Calculated properties

orthorhombic AgBi2SbO6 (Pbcn) / PET-MAD, harmonic, on a structure that the potential relaxed and DFT didn't / lowest Γ-point optical phonon frequency from a machine-learned potential (negative if imaginary) 28 1/cm / highest zone-centre mode wavenumber from an ML force field neglecting LO/TO splitting 709 1/cm / lowest cell-doubling zone-boundary phonon frequency (MLIP, imaginary modes shown as negative) 23 1/cm / largest imaginary phonon frequency from a machine-learning potential (given as negative, 0 if none) 0 1/cm / upper limit of the phonon spectrum predicted by an ML potential 715 1/cm / average phonon frequency from a machine-learning interatomic potential 293 1/cm